r2SCAN run on TaRu3Ga2 [P4/mmm] finished: interband ε2 (0.5 eV) = 21, interband ε2 (0.75 eV) = 8.8, interband ε2 (1 eV) = 8.1, interband ε2 (1.25 eV) = 11, interband ε2 (1.5 eV) = 11, interband ε2 (2 eV) = 19
r2SCAN+U run on orthorhombic Ga₂VO₄ [Imma, No. 74] finished: rms displacement along one axis at 298 K (Ga) = 0.061 Å, rms displacement along one axis at 298 K (V) = 0.060 Å, rms displacement along one axis at 298 K (O) = 0.068 Å
r2SCAN run on MgSc3Pd2 [P4/mmm] finished: density of states within about 0.2 eV of the Fermi level = 0.713 states/eV per atom
r2SCAN+rVV10 run on orthorhombic SrZn₂Bi₂ [Fmmm, No. 69] finished: calculated band gap with spin-orbit coupling = 0.00 eV
r2SCAN+rVV10 run on BaNiSb [P213] finished: wavelength (dip in reflectance) = 410 nm, reflectance (dip in reflectance) = 26 %
r2SCAN+U run on NiF3 [R-3], (10-11) surface, ending in half a plane of Ni over F (remark: The electron affinity lies outside the usual range, so it may be wrong) finished: outer atoms move out from slab middle (Ni) = -1.61 Å
HSE06 run on tetragonal InGaAs₂(001) [zincblende (100)]/tetragonal ZnSnAs₂(100) junction, lattice match 3 (remark: not checked against measurements) finished: valence offset (film less substrate) = -0.04 eV, conduction offset (film less substrate) = -0.12 eV
r2SCAN+rVV10 run on triclinic Ba(OH)I·4H₂O [P-1, No. 2] finished: quadrupole coupling size (I) = 81.3 MHz, highest NQR line (I) = 22.5 MHz
HSE06 run on monoclinic FrP₂IO₈ [C2/m, No. 12] finished: calculated least direct gap = 3.90 eV, calculated band gap with spin-orbit coupling = 3.35 eV, calculated least direct gap with spin-orbit coupling = 3.54 eV
PBEsol run on monoclinic Ni₃AgSn₃ [Cm, No. 8] finished: elastic Debye temperature = 273.1 K
r2SCAN run on rhombohedral MgTi₂Pt₄Zn [R-3m, No. 166] finished: field gradient Vzz (Mg) = -0.06 ×10²¹ V/m², field gradient's asymmetry (Mg) = 0.00, quadrupole coupling size (Mg) = 0.284 MHz, highest NQR line (Mg) = 0.085 MHz, field gradient Vzz (Ti) = 0.30 ×10²¹ V/m², field gradient's asymmetry (Ti) = 0.00
HSE06 run on monoclinic CaMoO₃ [P2₁/c, No. 14], (001) surface plane, top layer 2 O, then Ca, from the bulk band edges finished: surface ionization energy = 4.71 eV